Computed values

DFT (r2SCAN) run on Sc3NCl3 [I4_132, No. 214] finished: total spin moment = 0.00 μB per formula unit
DFT (r2SCAN) run on Hf2ZrN2 [R3m, No. 160] finished: net moment = 0.00 μB per formula unit
DFT (r2SCAN) run on Ti4NbN2 [R-3m, No. 166] finished: magnetic moment = 0.96 μB per formula unit
DFT (r2SCAN) run on BaB2O3(OH)2 [P2/c, No. 13] finished: total magnetic moment per formula unit = 0.00 μB
DFT (r2SCAN) run on LuZrF7 [P-421m] finished: magnetic moment per formula unit = 0.00 μB
DFT (PBEsol) run on Sc2S3 [P-1, No. 2] finished: net magnetic moment = 0.00 μB per formula unit
DFT (PBE) run on K3Re2OBr10 [I4/mmm, No. 139] (remark: another spin order may be lower) finished: total spin moment per formula unit = 3.00 μB
r2SCAN+rVV10 run on TlGaSe2 [C2/m, No. 12] finished: magnetic moment per formula unit = 0.00 μB